According to r2SCAN, Ge4Se3S [P-1] has an rms displacement of S along one axis at 0 K of 5.6 pm, an rms displacement of S along one axis at 300 K of 11.9 pm, an rms displacement of Ge along one axis at 0 K of 4.9 pm, an rms displacement of Ge along one axis at 300 K of 12.2 pm, an rms displacement of Se along one axis at 0 K of 4.6 pm and an rms displacement of Se along one axis at 300 K of 11.4 pm.